Compound  Space group  Theory  Unit cell volume (4 atoms) [Å³]  Volume per atom [Å³]
tetragonal Mg2AuRh  P4/mmm, tetragonal  r2SCAN  63.35  15.84